DFT results

When Li2SrSe2 [P-3m1] is calculated with DFT (PBEsol), the unit cell volume is 112.5 Å³ and the number of formula units Z is 1.

We ran SevenNet-0 (machine-learned potential) on ordered Mg0.25Zn0.75O [P3m1] and found that its unit-cell volume is 98.97 Å³ and its number of atoms in the cell is 8.

When CeGa2Al2 [I4/mmm] is calculated with r2SCAN meta-GGA, the cell volume (Z = 2) is 197.8 Å³.

When ordered Zr0.5Ti0.5Si0.5Ge0.5 [Pmm2] is calculated with PET-MAD-S 1.6 (machine-learned potential), the unit cell volume (8 atoms) is 137.0 Å³ and the volume per atom is 17.12 Å³.